DFT results

crystal & symmetry & system & functional & remark & result \\
\hline
Hg1 Mg1 P4 Si2 & No. 82 & phosphorus vacancy (V$_{P}$) & r2SCAN with HSE06 band edges & further charges may be stable & ZPL position for electron capture by a center of charge 0 1.20 eV; structural relaxation energy after a defect of charge 0 captures an electron 0.37 eV; ⟨ħω⟩ (e⁻ capture, initial q = 0) 25 meV; configuration-coordinate crossing-point barrier for electron capture by the 0 charge state 0.47 eV; PL peak position for radiative electron capture by the 0 charge state 0.83 eV; free-to-bound emission linewidth at 300 K (electron capture in charge state 0) 0.34 eV \\
L-Mg$_{2}$NF & - & magnesium vacancy (V$_{Mg}$) & r2SCAN with HSE06 band edges & - & ZPL position for electron capture by a center of charge -1 1.70 eV; structural relaxation energy after a defect of charge -1 captures an electron 1.02 eV; ⟨ħω⟩ (e⁻ capture, initial q = -1) 58 meV; lower bound on the HR factor for electron capture at charge -1 17.6; configuration-coordinate crossing-point barrier for electron capture by the -1 charge state 0.11 eV; PL peak position for radiative electron capture by the -1 charge state 0.68 eV \\